DFT results

monoclinic Ca1 O21 P6 Ta2 (C2/m), lanthanum replacing calcium (La_Ca)
functional: r2SCAN with HSE06 band edges
remark: further charges may be stable
ZPL energy for hole capture by the 0 charge state: 3.85 eV
Franck-Condon shift dFC for capture of a hole by a center of charge 0: 0.85 eV
avg. phonon energy (h⁺ capture at q = 0): 123 meV
HR factor S, lower limit (h⁺ capture, charge state 0): 6.9
classical barrier height Eb for nonradiative h⁺ capture at q = 0: 2.64 eV
luminescence peak if a centre of charge 0 captures a hole radiatively: 3.00 eV

Ag3NSeO3 (R3c), S on N's site
functional: r2SCAN with HSE06 band edges
ZPL energy for hole capture by the 0 charge state: 0.95 eV
Franck-Condon shift dFC for capture of a hole by a center of charge 0: 0.64 eV
avg. phonon energy (h⁺ capture at q = 0): 22 meV
HR factor S, lower limit (h⁺ capture, charge state 0): 28.7
classical barrier height Eb for nonradiative h⁺ capture at q = 0: 0.04 eV

ZnTe (F-43m), interstitial Mo
functional: hybrid DFT (HSE06)
ZPL energy for hole capture by the 0 charge state: 1.44 eV
Franck-Condon shift dFC for capture of a hole by a center of charge 0: 0.23 eV
avg. phonon energy (h⁺ capture at q = 0): 20 meV
HR factor S, lower limit (h⁺ capture, charge state 0): 11.6
classical barrier height Eb for nonradiative h⁺ capture at q = 0: 1.59 eV
luminescence peak if a centre of charge 0 captures a hole radiatively: 1.21 eV

Ba4PtTi2O10 (Cmce), interstitial H
functional: r2SCAN with HSE06 band edges
ZPL energy for hole capture by the 0 charge state: 2.60 eV
Franck-Condon shift dFC for capture of a hole by a center of charge 0: 1.37 eV
avg. phonon energy (h⁺ capture at q = 0): 53 meV
HR factor S, lower limit (h⁺ capture, charge state 0): 25.7
classical barrier height Eb for nonradiative h⁺ capture at q = 0: 0.28 eV
luminescence peak if a centre of charge 0 captures a hole radiatively: 1.23 eV

ordered Hf0.5Zr0.5O2 (P-1), aluminum replacing hafnium (Al_Hf)
functional: r2SCAN with HSE06 band edges
no-phonon line energy for electron trapping by the defect in charge state 0: 4.29 eV
relaxation energy E_rel (electron capture, initial charge 0): 1.21 eV
average phonon energy ⟨ħω⟩ for electron trapping at a defect of charge 0: 53 meV
lower limit of the Huang-Rhys parameter for electron capture at q = 0: 23.0
classical barrier for electron capture by multiphonon emission at a center of charge 0: 1.94 eV

PtSi3P2 (P1), O on P's site, site 1a at 0.94 0.56 0.6
functional: r2SCAN with HSE06 band edges
ZPL energy for hole capture by the 0 charge state: 0.58 eV
Franck-Condon shift dFC for capture of a hole by a center of charge 0: 0.21 eV
avg. phonon energy (h⁺ capture at q = 0): 28 meV
HR factor S, lower limit (h⁺ capture, charge state 0): 7.4
classical barrier height Eb for nonradiative h⁺ capture at q = 0: 0.16 eV
luminescence peak if a centre of charge 0 captures a hole radiatively: 0.37 eV

monoclinic lanthanum calcium oxoborate (Ca4LaO(BO3)3) (Cm), magnesium replacing lanthanum (Mg_La)
functional: r2SCAN with HSE06 band edges
no-phonon line energy for electron trapping by the defect in charge state 0: 4.60 eV
relaxation energy E_rel (electron capture, initial charge 0): 1.44 eV
average phonon energy ⟨ħω⟩ for electron trapping at a defect of charge 0: 78 meV
lower limit of the Huang-Rhys parameter for electron capture at q = 0: 18.5
classical barrier for electron capture by multiphonon emission at a center of charge 0: 1.72 eV
emission maximum assuming radiative electron capture by a center of charge 0: 3.15 eV

orthorhombic Ba2 Bi2 Ca1 (Cmc21), calcium vacancy defect (Vac_Ca)
functional: r2SCAN+rVV10 with HSE06 band edges
no-phonon line energy for electron trapping by the defect in charge state -1: 0.85 eV

Ba3CdTa2O9 (P-3m1), Ba vacancy, site 2d at 1/3 2/3 0.34
functional: r2SCAN with HSE06 band edges
remark: further charges may be stable
no-phonon line energy for electron trapping by the defect in charge state -1: 4.09 eV
relaxation energy E_rel (electron capture, initial charge -1): 1.40 eV
average phonon energy ⟨ħω⟩ for electron trapping at a defect of charge -1: 50 meV
lower limit of the Huang-Rhys parameter for electron capture at q = -1: 28.2
classical barrier for electron capture by multiphonon emission at a center of charge -1: 1.29 eV
emission maximum assuming radiative electron capture by a center of charge -1: 2.69 eV

α-aluminum(III) oxide (R-3c), rhodium replacing aluminum (Rh_Al)
functional: DD-RSH-CAM
remark: further charges may be stable
ZPL energy for hole capture by the -1 charge state: 6.41 eV
Franck-Condon shift dFC for capture of a hole by a center of charge -1: 1.65 eV
avg. phonon energy (h⁺ capture at q = -1): 81 meV
HR factor S, lower limit (h⁺ capture, charge state -1): 20.4
classical barrier height Eb for nonradiative h⁺ capture at q = -1: 3.43 eV
luminescence peak if a centre of charge -1 captures a hole radiatively: 4.76 eV

monoclinic N6 Sr5 Ti2 (C2/c), aluminum replacing titanium (Al_Ti)
functional: r2SCAN with HSE06 band edges
no-phonon line energy for electron trapping by the defect in charge state 0: 1.94 eV
relaxation energy E_rel (electron capture, initial charge 0): 0.47 eV
average phonon energy ⟨ħω⟩ for electron trapping at a defect of charge 0: 50 meV
lower limit of the Huang-Rhys parameter for electron capture at q = 0: 9.4
classical barrier for electron capture by multiphonon emission at a center of charge 0: 1.14 eV
emission maximum assuming radiative electron capture by a center of charge 0: 1.47 eV

ferroelectric orthorhombic hafnium(IV) oxide, niobium replacing hafnium (Nb_Hf)
functional: hybrid DFT (HSE06)
ZPL energy for hole capture by the 0 charge state: 3.59 eV
Franck-Condon shift dFC for capture of a hole by a center of charge 0: 0.96 eV
avg. phonon energy (h⁺ capture at q = 0): 74 meV
HR factor S, lower limit (h⁺ capture, charge state 0): 13.0
classical barrier height Eb for nonradiative h⁺ capture at q = 0: 1.81 eV
luminescence peak if a centre of charge 0 captures a hole radiatively: 2.63 eV